Q: What does MACE-MPA-0+D3(BJ) (machine-learned potential) give for YScTaNbO8 in P2?
A: The volume of the unit cell (Z = 1) is 147.8 Å³ and the volume per atom is 12.32 Å³.

Q: What does PET-OMat-S (machine-learned potential) give for ZnMgS<sub>2</sub> in P3m1, no. 156?
A: The volume of the unit cell is 86.69 Å³ and the number of formula units Z is 1.